Computed values

compound; symmetry; system; theory; remark; result
YNbGe; P4/nmm; -; r²SCAN; -; "resistivity times mean free path along worst axis 48.0 ×10⁻¹⁶ Ω m²; spin polarisation of current 24 %"
Rb2HgSnSe4; I-42m; -; r²SCAN+rVV10; -; bulk modulus 24 GPa
ZnScAlS4; Imma; at 600 K; r²SCAN; -; "lattice thermal conductivity within one 100 nm grain (a) 2.5 W/(m K); lattice thermal conductivity within one 100 nm grain (b) 2.5 W/(m K); lattice thermal conductivity within one 100 nm grain (c) 2.3 W/(m K)"
Y6Ag5In; Cmmm; -; r²SCAN; -; "absorption of a small sphere in water (400 to 700 nm) 26 μm²/μm³; absorption of a small sphere in water (700 to 1350 nm) 9.0 μm²/μm³"
InGaB2N4; I-42m; +0.8% biaxial strain in the (110) plane; vdW-DF2; -; "energy relative to the unstrained cell 1.654 meV/atom; mean in-plane stress, positive in tension 3.542 GPa"
CeHf7O16; P-42m; -; r²SCAN; -; bulk modulus 184 GPa
CaZnSnS4; Fdd2; -; r²SCAN; -; energy of formation -1.14 eV per atom
tetragonal CoF2(110)/orthorhombic Ag3PS4(100); -; -; r²SCAN+rVV10; -; "work of separation 0.706 J/m²; shortest distance across 2.37 Å; interface dipole 0.839 eV"
Hg5SeTe4; R3m; -; PBEsol; -; volume 33.3 Å³ per atom
BaMo2O5(SeO3)2; Cmc21; -; r²SCAN; -; "vibrational free energy (50 K) 68 meV/atom; vibrational free energy (100 K) 66 meV/atom; vibrational free energy (200 K) 53 meV/atom; vibrational free energy (298 K) 34 meV/atom; vibrational free energy (600 K) -62 meV/atom; vibrational free energy (1000 K) -244 meV/atom"
Ti12AgIn3; P4/mmm; -; r²SCAN; -; "plasma frequency 2.13 eV; rms Fermi velocity 2.37 ×10⁵ m/s; resistivity times mean free path 28.3 ×10⁻¹⁶ Ω m²; lowest plasma frequency 1.70 eV; highest plasma frequency 2.32 eV; resistivity times mean free path along best axis 23.6 ×10⁻¹⁶ Ω m²"
K2Au3; Immm; -; r²SCAN; -; bulk modulus 40 GPa
cubic PrHg(111)/hexagonal MoTe2(0001) contact; -; -; r²SCAN+rVV10 with HSE06 band edges; "this method failed a lab check: a barrier's change between two metals on one substrate; 4f levels left out"; "electron barrier 0.29 eV; hole barrier 0.92 eV"
NaZnCrCl6; P-31c; -; r²SCAN+U; -; "quadrupole coupling size (Zn) 1.53 MHz; highest NQR line (Zn) 0.459 MHz; field gradient Vzz (Cr) 0.109 ×10²¹ V/m²; field gradient's asymmetry (Cr) 0.06; quadrupole coupling size (Cr) 0.397 MHz; highest NQR line (Cr) 0.198 MHz"
La4As2O3S6; Iba2; -; r²SCAN; -; mean longitudinal polar phonon 41 meV
hexagonal InGaO3; P63/mmc; nitrogen at the oxygen position (NO), site 2b at 0 0 0.25; r²SCAN with HSE06 band edges; -; "unpaired electrons (charge +3) 2; unpaired electrons (charge +2) 1; unpaired electrons (charge +1) 0.00; unpaired electrons (charge 0) 1; unpaired electrons (charge -1) 0.00"